DFT results

DFT-r2SCAN gives CdInAsS (R3m) a conventional cell volume (hexagonal axes) of 324.8 Å³, a number of formula units Z of 3 and a volume per atom of 27.06 Å³. DFT-r2SCAN gives Al$_4$VSc (F$\bar{4}$3m) a conventional cell volume of 395.8 Å³ and a number of formula units Z of 4. DFT-r2SCAN predicts that tetragonal In8CuCe2 (P4/mmm) has a conventional cell volume of 272.0 Å³ and a number of atoms in the cell of 11. DFT-PBEsol predicts that In$_4$Au (C2/m) has a conventional cell volume (10 atoms) of 238.1 Å³.